First-principles data

HSE predicts that N on S's site in KLaS2 (space group R-3m) has a (+/2+) CTL above the VBM of 1.00 eV, a (+/2+) CTL below the CBM of 2.49 eV, a (-/+) CTL above the VBM of 1.37 eV and a (-/+) CTL below the CBM of 2.12 eV.
r²SCAN with HSE06 band edges predicts that Sb on Ge's site in Zn2Ge2As3P (space group C2) has a (0/+) CTL above the VBM of 1.13 eV and a (0/+) CTL below the CBM of 0.22 eV.
PBE0 predicts that a Hf_{Al}-Li_{Al} pair in wurtzite AlN has a (0/+) CTL above the VBM of 1.06 eV and a (-/0) CTL above the VBM of 1.65 eV.
r²SCAN+rVV10 with HSE06 band edges gives the point defect N_{S} in Ge2SSe (space group Pmc21) (remark: further charges may be stable) a (-/0) CTL above the VBM of 0.31 eV and a (-/0) CTL below the CBM of 1.24 eV.